C₄H₈BF₄N₅ (P1̄, triclinic) by HSE → computed least direct gap 5.24 eV, computed band gap with spin-orbit coupling 5.18 eV